DFT-r2SCAN predicts that NbMoSi4 in P2 has a volume of the conventional unit cell of 250.4 Å³ and a number of atoms in the cell of 18.
DFT-PBEsol predicts that the tungsten ruthenium nitride W₃RuN₄ in Fmm2, orthorhombic has a volume of the conventional unit cell of 651.7 Å³ and a number of atoms in the cell of 64.
DFT-r2SCAN predicts that the rhenium manganese boride ReMnB₄ in P-6m2, hexagonal has a volume of the conventional unit cell (6 atoms) of 50.82 Å³.
DFT-PBE gives Ba2AlTaO6 in P4/mmm a volume of the conventional unit cell (10 atoms) of 131.5 Å³ and a volume per atom of 13.15 Å³.
optB86b-vdW predicts that the indium bismuth selenide In₂BiSe in P4/mmm, tetragonal has a volume of the conventional unit cell of 112.6 Å³, a number of formula units Z of 1 and a volume per atom of 28.16 Å³.
DFT-HSE06 predicts that Al₃B₂As₅ in Imm2, orthorhombic has a volume of the conventional unit cell (20 atoms) of 376.4 Å³ and a volume per atom of 18.82 Å³.
r²SCAN+rVV10 gives the zirconium titanium sulfide ZrTiS₆ in Pm, monoclinic a volume of the conventional unit cell of 158.3 Å³ and a number of formula units Z of 1.
PW91 gives ilmenite TiMgO₃ a volume of the conventional unit cell (hexagonal axes, 30 atoms) of 314.8 Å³.
DFT-PBEsol gives chalcopyrite GaAgS₂ in I-42d, tetragonal a volume of the conventional unit cell (16 atoms) of 334.8 Å³.
PET-OMat-S (machine-learned potential) predicts that intermetallic PtAl₅ in P-3m1, trigonal has a volume of the conventional unit cell of 96.75 Å³, a number of formula units Z of 1 and a volume per atom of 16.12 Å³.
r²SCAN-L predicts that the magnesium indium tin antimonide MgInSnSb in P4mm, tetragonal has a volume of the conventional unit cell of 104.3 Å³ and a number of formula units Z of 1.
DFT-PBEsol gives Sn₃Zn₃Se₅Te in C2/m, monoclinic a volume of the conventional unit cell of 556.3 Å³, a number of formula units Z of 2 and a volume per atom of 23.18 Å³.
DFT-r2SCAN predicts that intermetallic SrAu in Cmcm, orthorhombic has a volume of the conventional unit cell (Z = 4) of 235.6 Å³.
r²SCAN+rVV10 predicts that ThSe₂Cl₂ in C2/m, monoclinic has a volume of the conventional unit cell (Z = 4) of 588.0 Å³.
PET-OMat-S (machine-learned potential) gives intermetallic CaTiIrAl in F-43m, cubic a volume of the conventional unit cell of 272.6 Å³, a number of atoms in the cell of 16 and a volume per atom of 17.04 Å³.
optPBE-vdW gives intermetallic Ca₂Au₅Al₂ in P4/mmm, tetragonal a volume of the conventional unit cell (Z = 1) of 188.7 Å³.
DFT-r2SCAN predicts that the potassium palladium selenide K₂Pd₃Se₄ in Fmmm, orthorhombic has a volume of the conventional unit cell (36 atoms) of 934.2 Å³.
BEEF-vdW gives intermetallic HfPdCo in I4mm, tetragonal a volume of the conventional unit cell of 95.94 Å³ and a number of atoms in the cell of 6.
r²SCANh gives the chromium tungsten oxide CrWO₄ in C2/m, monoclinic a volume of the conventional unit cell of 249.1 Å³ and a number of formula units Z of 4.
DFT-PBEsol predicts that LaSbFe₂O₆ in R32, rhombohedral has a volume of the conventional unit cell (hexagonal axes) of 331.3 Å³ and a number of atoms in the cell of 30.
vdW-DF3-opt1 predicts that intermetallic WCu in Pmma, orthorhombic has a volume of the conventional unit cell of 54.59 Å³ and a number of atoms in the cell of 4.
r²SCAN+D3(BJ) predicts that InSiS₃ in P-31m, trigonal has a volume of the conventional unit cell of 217.8 Å³, a number of atoms in the cell of 10 and a volume per atom of 21.78 Å³.
r²SCAN+rVV10 predicts that wurtzite GeSi in P63mc has a volume of the conventional unit cell (4 atoms) of 84.60 Å³.
PET-MAD-S 1.6 (machine-learned potential) gives ordered Sn₀.₄Ge₀.₂Si₀.₄ in R-3m, rhombohedral a volume of the conventional unit cell (hexagonal axes, 30 atoms) of 785.5 Å³.
WC predicts that ordered Ba₀.₅Sr₀.₅LaAu₂Sn₂ in C2/m, monoclinic has a volume of the conventional unit cell (24 atoms) of 654.0 Å³ and a volume per atom of 27.25 Å³.
MACE-MPA-0 (machine-learned potential) predicts that GaCuBSe₄ in I-4, tetragonal has a volume of the conventional unit cell of 294.6 Å³ and a number of formula units Z of 2.
r²SCAN+rVV10 gives K3NaU2Se6 in C2/m a volume of the conventional unit cell of 704.2 Å³ and a number of formula units Z of 2.
DFT-r2SCAN gives the lanthanum magnesium silicide LaMg₂Si₂ in P4/mmm, tetragonal a volume of the conventional unit cell (Z = 1) of 108.6 Å³ and a volume per atom of 21.72 Å³.
DFT-r2SCAN predicts that Cu2As3P in P-1 has a volume of the conventional unit cell of 221.6 Å³ and a number of formula units Z of 2.
AM05 gives the strontium zinc hydride SrZnH₄ in P4/mmm, tetragonal a volume of the conventional unit cell of 68.75 Å³ and a number of atoms in the cell of 6.
DFT-PBEsol gives the lithium zirconium sulfide Li₄ZrS₄ in I-42m, tetragonal a volume of the conventional unit cell (18 atoms) of 389.4 Å³.
HSE06+D3 predicts that Bi2S2BrCl in Pmm2 has a volume of the conventional unit cell of 180.5 Å³ and a number of formula units Z of 1.